r2SCAN meta-GGA run on N6Pm2PuSm3 in C2/m, #12 (remark: 4f levels left out) finished: theoretical band gap = 0.00 eV